DFT results

Calculations on KAgBeBr4 (potassium silver beryllium bromide) (P2_1/m, no. 11) with r²SCAN+rVV10 yield a mean Bader charge (K) of 0.86 e, a mean Bader charge (Ag) of 0.55 e, a mean Bader charge (Be) of 1.69 e and a mean Bader charge (Br) of -0.77 e.
With r2SCAN, we obtain for La2ScVS6 (lanthanum scandium vanadium sulfide) (P2_1/c, no. 14) an elastic constant (C44) of 53.1 GPa, an elastic constant (C55) of 33.8 GPa, an elastic constant (C66) of 33.9 GPa, an elastic constant (C15) of 2.5 GPa, an elastic constant (C25) of -3.0 GPa and an elastic constant (C35) of -4.1 GPa.
With r²SCAN with spin–orbit coupling, we obtain for V2Ni4Pt3 (P-1) a spin magnetisation of 0.11 T.
With r2SCAN, we obtain for Ce5Fe2B6 (cerium iron boride) (R-3m, no. 166) a volume of 15.6 Å³/atom.
With PBEsol, we obtain for lithium thiogallate (I-42d, no. 122) an onset of strong absorption (10 per μm) of 3.583 eV, a reflectance at 589 nm of 18.69 %, a refractive index at 589 nm of 2.523, an extinction coefficient at 589 nm of 0.000, a refractive index at 193 nm of 2.277 and an extinction coefficient at 193 nm of 1.724.
With r2SCAN, we obtain for V3Ga2N (vanadium gallium nitride) (P4_132, no. 213) a mean Bader basin volume (V) of 10.2 Å³, a mean Bader basin volume (Ga) of 15.0 Å³ and a mean Bader basin volume (N) of 9.9 Å³.
Calculations on the Pd-Ga-Sn compound Pd5Ga2Sn (I4/mcm, no. 140) with r2SCAN yield an energy of formation of -0.57 eV/atom.
Calculations on rhombohedral bismuth telluride ([0001] axis strained uniaxially by +1.6%) with GFN1-xTB (tight binding) yield an energy relative to the unstrained cell of 0.646 meV/atom and a uniaxial stress, positive in tension of 0.438 GPa.